Computed values

Co<sub>3</sub>Ni<sub>2</sub>Si<sub>10</sub> (cobalt nickel silicide) [C2/m] by PBE => unit cell volume (Z = 2) 388.4 Å³
La-Ag compound LaAg<sub>5</sub> [P6/mmm] by LDA => unit cell volume 118.4 Å³, number of atoms in the cell 6, volume per atom 19.74 Å³
La-Pt-In compound La<sub>2</sub>Pt<sub>7</sub>In<sub>12</sub> [P-6] by r²SCAN => unit-cell volume 451.3 Å³, number of atoms in the cell 21
Ag<sub>2</sub>Nb(S<sub>2</sub>)(P<sub>2</sub>S<sub>6</sub>) [Pnma] by SCAN => volume of the unit cell 2225 Å³, number of formula units Z 8
CuCm2O4 [I4/mmm] by r²SCAN => unit cell volume (14 atoms) 186.3 Å³
NaRh<sub>2</sub>NbO<sub>6</sub> (sodium rhodium niobium oxide) [Pnma] by r²SCAN => unit-cell volume 908.8 Å³, number of atoms in the cell 80
In2GaPBi2 [F222] by PBEsol => volume of the unit cell 752.2 Å³, number of atoms in the cell 24
Cs<sub>2</sub>PbCdBr<sub>6</sub> (cesium lead cadmium bromide) [Pmm2] by r2SCAN+rVV10 (remark: doubtful) => unit cell volume (Z = 1) 370.1 Å³, volume per atom 37.01 Å³
Cd<sub>2</sub>Sn<sub>2</sub>Sb<sub>3</sub> (cadmium tin antimonide) [R-3m] by rev-vdW-DF2 => cell volume (hexagonal axes) 596.6 Å³, number of atoms in the cell 21
W2MoSe9 [Cmmm] by PET-OMAD-S (machine-learned potential) => cell volume 753.9 Å³, number of formula units Z 2, volume per atom 31.41 Å³
Li-Ba-Pd compound Li<sub>6</sub>BaPd [Imm2] by r²SCAN => unit cell volume (16 atoms) 398.1 Å³, volume per atom 24.88 Å³
PbO (lead oxide) [P4/nmm] by rev-vdW-DF2 => cell volume V (4 atoms) 81.96 Å³
SrTeO<sub>3</sub> [R3c] by r2SCAN+rVV10 => unit cell volume (hexagonal axes, Z = 6) 480.3 Å³, volume per atom 16.01 Å³
RuCo4 [C2/m] by PET-OMat-S (machine-learned potential) => cell volume V (Z = 2) 115.1 Å³
C<sub>10</sub>H<sub>10</sub>FeN<sub>4</sub>O<sub>10</sub> [P-1] by r2SCAN+rVV10 => volume of the conventional unit cell (35 atoms) 336.7 Å³
In<sub>3</sub>AlAsSb<sub>3</sub> [Amm2] by r²SCAN => conventional cell volume 511.7 Å³, number of formula units Z 2, volume per atom 31.98 Å³